DFT-r2SCAN run on MgPd9Sn2 (space group No. 123) finished: field gradient Vzz (Mg) = 0.17 ×10²¹ V/m², field gradient's asymmetry (Mg) = 0.00, quadrupole coupling size (Mg) = 0.806 MHz, highest NQR line (Mg) = 0.242 MHz, field gradient Vzz (Sn) = -0.71 ×10²¹ V/m², field gradient's asymmetry (Sn) = 0.00
DFT-r2SCAN run on CuPS3 (space group P42/mnm) finished: mean Bader basin volume (Cu) = 13.8 Å³, mean Bader basin volume (P) = 11.1 Å³, mean Bader basin volume (S) = 26.8 Å³
DFT-r2SCAN run on Mn2PtAl (space group No. 59) finished: net moment = 0.0 μB per atom
DFT-r2SCAN run on Y2Ni3Ru (space group No. 166) finished: absorption of a small sphere in water (400 to 700 nm) = 14 μm²/μm³, absorption of a small sphere in water (700 to 1350 nm) = 4.0 μm²/μm³